DFT results

When monoclinic Na3AsF6 (No. 12) is calculated with r2SCAN, the total magnetic moment is 0.00 μB/formula unit.

We ran r2SCAN on monoclinic UCuLi3O5 (No. 8) and found that its total magnetic moment is 0.00 μB/formula unit.